Computed values

When NbTe₄I (P2₁/c, no. 14) is calculated with r2SCAN+rVV10, the calculated band gap is 0.3 eV.
When Cu₂In (C2/c, no. 15) (+2.4% biaxial strain in the (010) plane, other dimensions held) is calculated with r²SCAN (remark: without LO-TO splitting), the highest zone-center phonon is 185 cm⁻¹.
We ran r²SCAN on CrSnSe₃ (R3̄, no. 148) and found that its calculated band gap is 0.0 eV.
When brannerite cadmium metavanadate is calculated with r²SCAN, the mean Bader charge (Cd) is 1.46 e, the mean Bader charge (V) is 2.33 e and the mean Bader charge (O) is -1.02 e.